Calculated properties

Q: What does r2SCAN give for Y3Mg3PtCuZn (space group P-6)?
A: The Vzz at the Cu nucleus is 1.09 ×10²¹ V/m², the Cu-site field-gradient asymmetry parameter is 0.00, the Cu quadrupolar coupling constant CQ (absolute value) is 5.82 MHz, the frequency of the uppermost Cu NQR line is 2.91 MHz, the Vzz at the Zn nucleus is 2.28 ×10²¹ V/m² and the Zn-site field-gradient asymmetry parameter is 0.00.

Q: What does r2SCAN+rVV10 give for CsSnH (space group P21/m)?
A: The Vzz at the H nucleus is 0.76 ×10²¹ V/m², the H-site field-gradient asymmetry parameter is 0.04, the H quadrupolar coupling constant CQ (absolute value) is 0.052 MHz and the frequency of the uppermost H NQR line is 0.040 MHz.

Q: What does r2SCAN+rVV10 give for Cs3ZnI5 (space group Pnma)?
A: The Vzz at the Zn nucleus is 0.93 ×10²¹ V/m², the Zn-site field-gradient asymmetry parameter is 0.42, the Zn quadrupolar coupling constant CQ (absolute value) is 2.76 MHz and the frequency of the uppermost Zn NQR line is 0.802 MHz.

Task: estimate the r2SCAN result for LaAuZn2Al (space group Imm2).
Answer: Vzz at the La nucleus 8.29 ×10²¹ V/m², La-site field-gradient asymmetry parameter 0.17, La quadrupolar coupling constant CQ (absolute value) 41.3 MHz, frequency of the uppermost La NQR line 8.82 MHz, Vzz at the Al nucleus -1.38 ×10²¹ V/m² and Al-site field-gradient asymmetry parameter 0.46

Q: What does r2SCAN give for Sc4O5 (space group I4/m)?
A: The Vzz at the Sc nucleus is -1.20 ×10²¹ V/m², the Sc-site field-gradient asymmetry parameter is 0.82, the Sc quadrupolar coupling constant CQ (absolute value) is 6.40 MHz and the frequency of the uppermost Sc NQR line is 1.27 MHz.

Task: estimate the r2SCAN result for V2RhC (space group R-3m).
Answer: Vzz at the V nucleus 0.63 ×10²¹ V/m², V-site field-gradient asymmetry parameter 0.00, V quadrupolar coupling constant CQ (absolute value) 0.797 MHz, frequency of the uppermost V NQR line 0.171 MHz, Vzz at the Rh nucleus -0.28 ×10²¹ V/m² and Rh-site field-gradient asymmetry parameter 0.00

Task: estimate the r2SCAN+rVV10 result for C13H10N4O (space group P-1).
Answer: Vzz at the O nucleus -14.0 ×10²¹ V/m², O-site field-gradient asymmetry parameter 0.41, O quadrupolar coupling constant CQ (absolute value) 8.68 MHz and frequency of the uppermost O NQR line 2.53 MHz

Task: estimate the r2SCAN result for Ba6Au3F (space group Cmc21).
Answer: Vzz at the F nucleus 0.45 ×10²¹ V/m² and F-site field-gradient asymmetry parameter 0.47

Q: What does r2SCAN give for SrAg2Ga (space group P63/mmc)?
A: The Vzz at the Ga nucleus is 6.82 ×10²¹ V/m², the Ga-site field-gradient asymmetry parameter is 0.00, the Ga quadrupolar coupling constant CQ (absolute value) is 28.2 MHz and the frequency of the uppermost Ga NQR line is 14.1 MHz.

Task: estimate the r2SCAN+rVV10 result for CaC2S2O6F6 (calcium trifluoromethanesulfonate) (space group R-3).
Answer: Vzz at the Ca nucleus -0.79 ×10²¹ V/m², Ca-site field-gradient asymmetry parameter 0.00, Ca quadrupolar coupling constant CQ (absolute value) 0.776 MHz, frequency of the uppermost Ca NQR line 0.166 MHz, Vzz at the C nucleus -3.10 ×10²¹ V/m² and C-site field-gradient asymmetry parameter 0.00

Q: What does r2SCAN give for La14YZr (space group P4/mmm)?
A: The Vzz at the Zr nucleus is -1.77 ×10²¹ V/m², the Zr-site field-gradient asymmetry parameter is 0.00, the Zr quadrupolar coupling constant CQ (absolute value) is 7.55 MHz and the frequency of the uppermost Zr NQR line is 2.27 MHz.

Task: estimate the r2SCAN+rVV10 result for NaCeSeS (space group R3m).
Answer: Vzz at the Na nucleus 0.014 ×10²¹ V/m², Na-site field-gradient asymmetry parameter 0.00, Na quadrupolar coupling constant CQ (absolute value) 0.036 MHz, frequency of the uppermost Na NQR line 0.018 MHz, Vzz at the Se nucleus 0.74 ×10²¹ V/m² and Se-site field-gradient asymmetry parameter 0.00